AgGaSiO$_{4}$ (space group I$\bar{4}$) by r2SCAN => B/G 3.06, speed of sound (longitudinal) 5.22 km/s, transverse sound velocity 2.49 km/s, Debye-averaged speed of sound 2.80 km/s, Debye temperature θ$_{D}$ 346 K, glass limit of κ$_{lat}$ 0.98 W/m-K
Sc$_{8}$InAl$_{2}$ (space group Immm) by r2SCAN => formation energy per atom -0.27 eV atom⁻¹
Mg4P6N12S (space group I-43m), O on N's site, in the growth that favours it most by r2SCAN with HSE06 band edges => ΔH$_{f}$ (E$_{F}$ = E$_{VBM}$ + E$_{g}$/2) 1.38 eV
SrHfBi$_{2}$ (space group R$\bar{3}$m) by r2SCAN+rVV10 => elastic tensor component C$_{11}$ 92.1 GPa, elastic tensor component C$_{12}$ 26.2 GPa, elastic tensor component C$_{13}$ 39.3 GPa, elastic tensor component C$_{33}$ 83.9 GPa, elastic tensor component C$_{44}$ 45.4 GPa, elastic tensor component C$_{14}$ 19.5 GPa